DFT results

| Compound | Symmetry | Functional | Result |
|---|---|---|---|
| AlScYN<sub>3</sub> | P3m1, #156 | DFT-PBEsol | conventional cell volume (Z = 1) 67.32 Å³ |
| pyrite-type MgSe<sub>2</sub> | - | r2SCAN+rVV10 | conventional cell volume (Z = 4) 267.5 Å³ |